N-type carriers in Ba2ZnB6O12 [P-1, no. 2] was studied in HSE06 + spin-orbit coupling, where its highest power factor normalised by the relaxation time at 300 K equals 3.2 ×10¹⁰ W/(m K² s), its highest power factor normalised by the relaxation time at 600 K equals 8.0 ×10¹⁰ W/(m K² s) and its highest power factor normalised by the relaxation time at 900 K equals 12 ×10¹⁰ W/(m K² s).
Within HSE06, holes in RbNdO2 [R-3m] is found to have a highest power factor normalised by the relaxation time at 300 K of 58 ×10¹⁰ W/(m K² s), a highest power factor normalised by the relaxation time at 600 K of 69 ×10¹⁰ W/(m K² s) and a highest power factor normalised by the relaxation time at 900 K of 69 ×10¹⁰ W/(m K² s).
Electrons in Sr2ScNbO6 [C2/m] was studied in r²SCAN + spin-orbit coupling, where its maximum S²σ/τ at 300 K for abs(S) ≥ 100 μV/K equals 24 ×10¹⁰ W/(m K² s).
Within HSE06 + spin-orbit coupling, holes in AuSiAs [C2] is found to have a maximum S²σ/τ at 300 K for abs(S) ≥ 100 μV/K of 22 ×10¹⁰ W/(m K² s).